Simulation summary

crystal, space group, case, method, ΔE_f [eV]
rhombohedral K2TlSbCl6, R3, "neutral K vacancy (V_K) (site 2 of 2), 30-atom cell, from the pure elements", r2SCAN+D3(BJ)-ATM, 4.41